Simulation summary

Calculations on Cd$_3$Zn$_2$Se$_2$Te$_3$ (space group R3m) (+1.5% biaxial strain in the (0001) plane) with Stillinger-Weber (force field) yield a strain energy of 3.883 meV/atom and an average in-plane stress (tensile positive) of 1.423 GPa.
With PBEsol, we obtain for Sc$_2$HfN (space group Immm) (+2.4% biaxial strain in the (001) plane) a lowest optical phonon frequency at Γ (imaginary shown as negative) of 143.9 cm-1.
With r²SCAN, we obtain for the tetragonal TbRu₂Ge₂(001) surface (space group I4/mmm, no. 139) (top layer Tb, then Ge and, on the other side, top layer Ge, then 2 Ru) an average surface energy of the two slab faces of 1.36 J m⁻² and a mean direction-averaged surface stress (tensile positive) of 0.4 N/m.
With r²SCAN, we obtain for La6RhAg2C (space group P21/c) a La 5d projected DOS at the Fermi level (states/eV per La atom) of 1.17, a La 4f projected DOS at the Fermi level (states/eV per La atom) of 0.099, a Rh 4d projected DOS at the Fermi level (states/eV per Rh atom) of 0.20, an Ag 4d projected DOS at the Fermi level (states/eV per Ag atom) of 0.054 and a C 2p projected DOS at the Fermi level (states/eV per C atom) of 0.21.
With r²SCAN, we obtain for interstitial Hf diffusion in zinc-blende CdTe (+4 charge state) (remark: this method missed its lab check) a migration energy barrier for 3D percolation of 1.72 eV.
With r²SCAN, we obtain for RuGe (space group Pm-3m) a reflectance (λ = 450 nm) of 56 %, a reflectance (λ = 550 nm) of 46 %, a reflectance (λ = 633 nm) of 44 % and a reflectance (λ = 650 nm) of 44 %.
With PBEsol, we obtain for Sr2AuO2I (space group R-3m) a lowest optical phonon frequency at Γ (imaginary shown as negative) of 51.46 cm-1, a one-third of the trace of the high-frequency dielectric tensor of 4.309, a directionally averaged long-wavelength refractive index of 2.076 and an optical birefringence (extraordinary minus ordinary) of 0.019.
With r²SCAN, we obtain for Nb$_3$Rh$_2$Ir$_3$ (space group Immm) a principal component of the electric field gradient at the rhodium site of -1.31 ×10²¹ V/m².
Calculations on hole-type charge carriers in ordered Mg$_{0.5}$Cd$_{0.5}$Te (space group P3m1) with HSE06+SOC yield a maximum PF/τ at 300 K with a Seebeck coefficient of at least 100 μV/K in magnitude of 5.3 ×10¹⁰ W/(m K² s).
Calculations on the 119Sn Mössbauer spectrum of Ba6Ag5Sn (space group Immm) with r²SCAN yield a Sn Mössbauer isomer shift with respect to CaSnO$_3$ or SnO$_2$ of 2.07 mm/s, a ΔE$_Q$(Sn) of -0.51 mm/s, a principal component of the electric field gradient at the tin site of 5.45 ×10²¹ V/m² and an electric field gradient asymmetry η at the tin nucleus of 0.93.
Calculations on KBCl$_4$ (space group P2$_1$/m) with r²SCAN+rVV10 yield a first-neighbor distance r(B–Cl) of 1.86 Å and a first-neighbor distance r(K–Cl) of 3.14 Å.
Calculations on Ga2SbS4 (space group I4/m) with r²SCAN+rVV10 yield an energy above hull (E$_{hull}$) of 103 meV/atom, a cohesive energy (E$_{coh}$) of 3.58 eV atom⁻¹, a mass density of 3.96 g/cm^3 and a spin-orbit-corrected formation energy per atom of -0.553 eV atom⁻¹.
With r²SCAN, we obtain for Y$_5$Sn$_{11}$ (space group Immm) an E$_{form}$ of -0.6 eV atom⁻¹.
With r²SCAN+rVV10 and r²SCAN, we obtain for BaAu$_2$SnS$_4$ (space group C222$_1$) a maximum longitudinal piezoelectric stress coefficient of 0.02 C/m2, a largest longitudinal piezoelectric modulus d of 0.6 pC/N, a largest shear component of the piezoelectric strain tensor of 4.5 pC/N, a magnitude of the hydrostatic piezoelectric strain constant of 0.0 pC/N, a maximum longitudinal piezoelectric voltage coefficient g$_{33}$* of 5.8 mV m/N and a largest electromechanical coupling k_t² of 0.0 %.
Calculations on tavorite-type NaFe(SO$_4$)F with r²SCAN+U yield an average Bader volume per Na atom of 8.7 Å³, an average Bader volume per Fe atom of 9.6 Å³, an average Bader volume per S atom of 3.5 Å³, an average Bader volume per O atom of 15.2 Å³ and an average Bader volume per F atom of 13.2 Å³.
With HSE06, we obtain for a substitutional Mg impurity at the In site (Mg$_\text{In}$) in ordered In$_{0.25}$Ga$_{1.75}$O$_3$ (space group P-1) (remark: further charges may be stable) an acceptor ionization energy (0/-1) of 0.86 eV and a transition level ε(0/-1) measured down from the CBM of 3.07 eV.
With r²SCAN+rVV10, we obtain for BaAlAs$_2$ (space group Immm) an average QTAIM charge of Ba of 1.34 e, an average QTAIM charge of Al of 1.94 e and an average QTAIM charge of As of -1.64 e.
Calculations on n-type carriers in Ga$_2$GeO$_5$ (space group Cmcm) with r²SCAN+SOC yield a peak τ-scaled power factor σS²/τ at 600 K of 6.1 ×10¹⁰ W/(m K² s) and a peak τ-scaled power factor σS²/τ at 900 K of 11 ×10¹⁰ W/(m K² s).
Calculations on BeRe$_2$O$_8$ (space group P-3m1) with r²SCAN+rVV10 yield an effective mass of holes in the a–b plane of 2.3 m_0.
With r²SCAN+U, we obtain for NiRhRuO$_6$ (space group P-31c) an electron occupation of the 2p subshell per oxygen atom of 4.8 and a barycentre of the filled part of the O 2p band referenced to the valence band edge E$_v$ of -3.61 eV.
Calculations on Mg$_3$RhAl$_3$Si$_2$ (space group P-62m) with r²SCAN yield an imaginary part of the interband dielectric function at 0.5 eV of 13, an imaginary part of the interband dielectric function at 0.75 eV of 17, an imaginary part of the interband dielectric function at 1 eV of 17, an imaginary part of the interband dielectric function at 1.25 eV of 19, an imaginary part of the interband dielectric function at 1.5 eV of 21 and an imaginary part of the interband dielectric function at 2 eV of 24.
Calculations on K$_3$Ce$_3$NpS$_8$ (space group R-3m) with r²SCAN+rVV10 yield a magnetic polarization J of 0.16 T.
Calculations on CsHoZnTe$_3$ (space group Cmcm) with r²SCAN+rVV10 yield a magnitude of C$_Q$(Zn) of 7.84 MHz and a highest NQR transition frequency for Zn of 2.23 MHz.
With r²SCAN, we obtain for trigonal K$_2$GeF$_6$ a shear elastic modulus of 16.7 GPa, an E of 43.0 GPa, a Poisson's ratio (μ) of 0.29, a mass density of 3.50 g/cm^3, an incompressibility K of 33.7 GPa and an A$_U$ of 1.0. Experimentally, it has a density of 3.32 g/cm³.